## intermetallic Zr3Sn [I-4, #82], (101) slab
r²SCAN results
surface energy: 1.60 J m⁻²

## gallium nitride (GaN), complex of a substitutional boron impurity at the gallium site and a nitrogen vacancy defect (B_{Ga}–Vac_{N})
HSE results
metastable (3+/2+) thermodynamic transition level above the valence band edge: 0.87 eV
metastable (3+/2+) thermodynamic transition level below the conduction band edge: 2.33 eV
metastable (2+/+) thermodynamic transition level above the valence band edge: 0.61 eV
metastable (2+/+) thermodynamic transition level below the conduction band edge: 2.59 eV

## intermetallic PdAuCuSn4 [P2/m, #10]
HSE results
formation energy per atom: -0.22 eV atom⁻¹

## thallium mercury tin telluride (Tl2HgSnTe4) [I-42m, #121]
HSE06 + spin-orbit coupling results
intrinsic Seebeck coefficient at 300 K: -334 μV K⁻¹
intrinsic Seebeck coefficient at 600 K: -214 μV K⁻¹
intrinsic Seebeck coefficient at 900 K: -175 μV K⁻¹

## Sr6BiAl(BO3)6 [R-3], (4-3-11) surface
r²SCAN results
surface energy: 1.06 J m⁻²

## Li(H2SO4)3(HSO4) [P1, #1]
r²SCAN+rVV10 results
distance to the convex hull: 0.0 meV per atom
cohesion energy: 4.06 eV atom⁻¹
density: 2.36 g/cm^3

## potassium yttrium bismuth oxide (K4Y3BiO8) [R-3m, #166]
r²SCAN shifted to the HSE06 gap results
direct absorption onset at α = 1 μm⁻¹: 4.44 eV
calculated absorption onset relative to the band gap: 0.49 eV
direct absorption onset at α = 10 μm⁻¹: 4.44 eV
direct contribution to the absorption coefficient at 589 nm: 0.00 per μm
theoretical maximum power conversion efficiency of a 0.5 μm thick solar cell from direct absorption: 0.0 %

## intermetallic MgPd9Bi2 [P4/mmm, #123]
r²SCAN results
average interband dielectric loss factor ε″ over the 800–2500 nm band: 49

## intermetallic VCo [Pm-3m, #221]
PET-OMat-S (machine-learned potential) results
atomic volume: 12.2 Å³ per atom

## GePO3F [P21/c, #14]
r²SCAN and r²SCAN+rVV10 results
static dielectric constant κ: 6.1

## yttrium indium germanide (Y2In3Ge) [Pmm2, #25]
r²SCAN results
perceptual lightness L*: 81
CIELAB red-green coordinate a*: 0.00
CIELAB yellow-blue coordinate b*: 2
C* (CIELAB color): 2

## intermetallic SrAg2GaSn [Imm2, #44], (010) slab, t_film = 4.5 Å
HSE results
remark: doubtful: it includes the strain energy of another functional's geometry
surface energy: 0.73 J m⁻²

## Al4Sb3As [P-43m], neutral Sb vacancy, Sb-rich
r²SCAN+rVV10 results
formation energy before relaxation: 4.55 eV

## Mg3Ni7As4 [C2/m]
r²SCAN results
worst-axis ρ_0λ: 28.7 ×10⁻¹⁶ Ω m²

## manganese tantalum fluoride (MnTa2F12) [P-1, #2]
r²SCAN+U+rVV10 results
distance to the convex hull: 0.0 meV per atom
density: 5.26 g/cm^3
spin-orbit-corrected formation energy per atom: -3.395 eV atom⁻¹

## Zr2TiSSe5 [Cm, #8], P = 1 GPa
BEEF-vdW results
atomic volume: 24.5 Å³ per atom